YHfRh2 [P4/mmm]
functional: r2SCAN meta-GGA
ΔE_hull: 4 meV per atom
cohesive energy: 6.25 eV/atom
total density of states (TDOS) at EF: 0.65 per eV per atom
band-structure Sommerfeld coefficient γ_band: 6.16 mJ/(mol K²)
mass per unit volume: 10.54 g cm⁻³
DFT+SOC formation energy: -0.908 eV/atom

a-Ge24Sb37Se39
functional: r2SCAN+rVV10
remark: a learned potential made the glass
S_vib(300 K): 5.16 k_B per atom
zero-point energy: 23.8 meV per atom

Zr2FeIr3 [R-3m]
functional: r2SCAN meta-GGA
ΔE_hull: 18 meV per atom
cohesive energy: 6.98 eV/atom
total density of states (TDOS) at EF: 0.71 per eV per atom
band-structure Sommerfeld coefficient γ_band: 9.96 mJ/(mol K²)
mass per unit volume: 13.81 g cm⁻³
DFT+SOC formation energy: -0.750 eV/atom

NiZnSi [Pnma]
functional: r2SCAN meta-GGA
ΔE_hull: 84 meV per atom
cohesive energy: 3.86 eV/atom
total density of states (TDOS) at EF: 0.28 per eV per atom
band-structure Sommerfeld coefficient γ_band: 1.98 mJ/(mol K²)
mass per unit volume: 6.71 g cm⁻³

RhGa5 [I4/mcm]
functional: r2SCAN meta-GGA
ΔE_hull: 1 meV per atom
cohesive energy: 3.59 eV/atom
total density of states (TDOS) at EF: 0.37 per eV per atom
band-structure Sommerfeld coefficient γ_band: 5.28 mJ/(mol K²)
mass per unit volume: 7.49 g cm⁻³

NO2F [Cmcm]
functional: a learned potential, harmonic, at constant volume, without any electrons' part, on a structure that the potential relaxed and DFT didn't
MLIP harmonic CV(298 K): 65.6 J/(mol K)

AgIn(SO4)2 [C2/m]
functional: r2SCAN meta-GGA
vibrational entropy at 50 K: 36 J/(mol K)
vibrational entropy at 100 K: 92 J/(mol K)
vibrational entropy at 200 K: 184 J/(mol K)
vibrational entropy at 298 K: 256 J/(mol K)
vibrational entropy at 600 K: 418 J/(mol K)
vibrational entropy at 1000 K: 556 J/(mol K)

VPtGe [P2_1/m]
functional: PBEsol+DMFT
Sommerfeld parameter γ: 4.998 mJ/(mol K²)

Bi2HgIrO8 [Cmmm]
functional: r2SCAN meta-GGA
ΔE_hull: 87 meV per atom
cohesive energy: 3.69 eV/atom
total density of states (TDOS) at EF: 0.18 per eV per atom
band-structure Sommerfeld coefficient γ_band: 5.0 mJ/(mol K²)
mass per unit volume: 9.45 g cm⁻³
DFT+SOC formation energy: -0.714 eV/atom

Y2AsSe [Pmmn]
functional: r2SCAN meta-GGA
lowest optical phonon frequency at Γ (imaginary shown as negative): 79.40 cm⁻¹
mean coefficient of linear thermal expansion at T = 300 K: 10.40 ppm/K
overall Grueneisen parameter (T = 300 K): 1.544
constant-pressure heat capacity at 300 K: 97.56 J/(mol K)
standard entropy at 298.15 K: 141.40 J/(mol K)

rock-salt TiC [Fm-3m]
functional: r2SCAN meta-GGA
ΔE_hull: 0.0 meV per atom
cohesive energy: 7.13 eV/atom
total density of states (TDOS) at EF: 0.12 per eV per atom
band-structure Sommerfeld coefficient γ_band: 0.58 mJ/(mol K²)
mass per unit volume: 4.91 g cm⁻³
measured: cohesive energy = 7.07 eV per atom (sum of elemental cohesive energies and formation heat), Sommerfeld coefficient = 0.51 mJ/(mol K²) (B1 (NaCl type)), density = 4.9 g/cm³ (whisker)

LiMnAs [P4/nmm]
functional: r2SCAN meta-GGA
vibrational entropy at 50 K: 6.6 J/(mol K)
vibrational entropy at 100 K: 24.9 J/(mol K)
vibrational entropy at 200 K: 60.3 J/(mol K)
vibrational entropy at 298 K: 86.1 J/(mol K)
vibrational entropy at 600 K: 135.9 J/(mol K)
vibrational entropy at 1000 K: 173.4 J/(mol K)

Cs5U2F12 [C2/m]
functional: r2SCAN+U
ΔE_hull: 19 meV per atom
total density of states (TDOS) at EF: 0.59 per eV per atom
band-structure Sommerfeld coefficient γ_band: 26.4 mJ/(mol K²)
mass per unit volume: 5.37 g cm⁻³
Fermi-level density of states g(EF) in the presence of SOC: 0.59 per eV per atom

V2NiPd6 [Fmmm]
functional: r2SCAN meta-GGA
ΔE_hull: 9 meV per atom
cohesive energy: 4.53 eV/atom
total density of states (TDOS) at EF: 0.70 per eV per atom
band-structure Sommerfeld coefficient γ_band: 14.76 mJ/(mol K²)
mass per unit volume: 10.46 g cm⁻³

Ti4SnC3 [P63/mmc]
functional: r2SCAN meta-GGA
ΔE_hull: 1 meV per atom
cohesive energy: 6.52 eV/atom
total density of states (TDOS) at EF: 0.33 per eV per atom
band-structure Sommerfeld coefficient γ_band: 6.16 mJ/(mol K²)
mass per unit volume: 5.76 g cm⁻³
DFT+SOC formation energy: -0.913 eV/atom

SbNiH6 [R-3], at 3 GPa
functional: PBEsol+DMFT
Sommerfeld parameter γ: 2.952 mJ/(mol K²)

Ni7SbP2 [I4/mmm]
functional: r2SCAN meta-GGA
ΔE_hull: 13 meV per atom
cohesive energy: 4.58 eV/atom
total density of states (TDOS) at EF: 0.62 per eV per atom
band-structure Sommerfeld coefficient γ_band: 14.6 mJ/(mol K²)
mass per unit volume: 8.21 g cm⁻³
DFT+SOC formation energy: -0.386 eV/atom

CuNiAuO4 [Imma]
functional: r2SCAN+U
ΔE_hull: 151 meV per atom
total density of states (TDOS) at EF: 0.36 per eV per atom
band-structure Sommerfeld coefficient γ_band: 5.95 mJ/(mol K²)
mass per unit volume: 8.09 g cm⁻³
DFT+SOC formation energy: -0.546 eV/atom

BaGd2NiO5 [Immm]
functional: r2SCAN+U
constant-volume heat capacity at 50 K: 44.1 J/(mol K)
constant-volume heat capacity at 100 K: 99.0 J/(mol K)
constant-volume heat capacity at 200 K: 162.9 J/(mol K)
constant-volume heat capacity at 298 K: 189.9 J/(mol K)
constant-volume heat capacity at 600 K: 214.2 J/(mol K)
constant-volume heat capacity at 1000 K: 220.5 J/(mol K)

Ag2GeTeO6 [P-31c]
functional: r2SCAN meta-GGA
vibrational entropy at 50 K: 30 J/(mol K)
vibrational entropy at 100 K: 78 J/(mol K)
vibrational entropy at 200 K: 161 J/(mol K)
vibrational entropy at 298 K: 230 J/(mol K)
vibrational entropy at 600 K: 380 J/(mol K)
vibrational entropy at 1000 K: 501 J/(mol K)

NbCuGe [Pnma]
functional: r2SCAN meta-GGA
ΔE_hull: 15 meV per atom
cohesive energy: 5.06 eV/atom
total density of states (TDOS) at EF: 0.10 per eV per atom
band-structure Sommerfeld coefficient γ_band: 0.66 mJ/(mol K²)
mass per unit volume: 8.61 g cm⁻³

a-Ge0.3Se0.7
functional: r2SCAN+rVV10
remark: a learned potential made the glass
S_vib(300 K): 4.79 k_B per atom
zero-point energy: 28.9 meV per atom

Hf8Ni4As3P [Cm], +0.75% (001) biaxial strain
functional: PBEsol+DMFT
Sommerfeld parameter γ: 28.03 mJ/(mol K²)

Ca3Pd [Cmcm]
functional: r2SCAN meta-GGA
ΔE_hull: 7 meV per atom
cohesive energy: 3.00 eV/atom
total density of states (TDOS) at EF: 0.54 per eV per atom
band-structure Sommerfeld coefficient γ_band: 5.08 mJ/(mol K²)
mass per unit volume: 2.97 g cm⁻³

LaPtSb [P6_3mc]
functional: r2SCAN+rVV10
ΔE_hull: 0.0 meV per atom
cohesive energy: 5.71 eV/atom
total density of states (TDOS) at EF: 0.20 per eV per atom
band-structure Sommerfeld coefficient γ_band: 1.44 mJ/(mol K²)
mass per unit volume: 10.05 g cm⁻³
DFT+SOC formation energy: -1.303 eV/atom

CoPt2Ni8 [C2/m], -1% (010) biaxial strain
functional: PBEsol+DMFT
Sommerfeld parameter γ: 204.4 mJ/(mol K²)

FeB2 [R-3m]
functional: PBEsol+DMFT
Sommerfeld parameter γ: 5.241 mJ/(mol K²)

LaAuTl2 [I4/mmm]
functional: r2SCAN, harmonic, at constant volume
molar heat capacity at constant volume at 298 K (harmonic, r²SCAN): 98.8 J/(mol K)

FeVO4 [P-43m]
functional: r2SCAN, quasi-harmonic to first order, at constant pressure, with the electrons' part, if any
CP (r²SCAN, T = 300 K): 112.2 J/(mol K)

Ti3InN [C2/m]
functional: r2SCAN meta-GGA
ΔE_hull: 58 meV per atom
cohesive energy: 5.19 eV/atom
total density of states (TDOS) at EF: 0.60 per eV per atom
band-structure Sommerfeld coefficient γ_band: 7.15 mJ/(mol K²)
mass per unit volume: 6.03 g cm⁻³
measured: Ti3InN (cubic, Pm-3m): density = 6.15 g/cm³ (X-ray density)

CuAl2-type FeGe2, +1.6% (110) biaxial strain
functional: PBEsol+DMFT
Sommerfeld parameter γ: 34.02 mJ/(mol K²)

InNiSn [F-43m]
functional: r2SCAN meta-GGA
lowest optical phonon frequency at Γ (imaginary shown as negative): 140.1 cm⁻¹
mean coefficient of linear thermal expansion at T = 300 K: 14.02 ppm/K
overall Grueneisen parameter (T = 300 K): 1.970
constant-pressure heat capacity at 300 K: 74.61 J/(mol K)
standard entropy at 298.15 K: 114.57 J/(mol K)